Calculations on PtInGa2 in Cmcm with r2SCAN yield an average Bader charge of Pt of -1.37 e, an average Bader charge of In of 0.73 e and an average Bader charge of Ga of 0.32 e.
Calculations on SrZn2InSn in I4mm with r2SCAN yield an average Bader charge of Sr of 1.39 e, an average Bader charge of Zn of -0.09 e, an average Bader charge of In of -0.43 e and an average Bader charge of Sn of -0.77 e.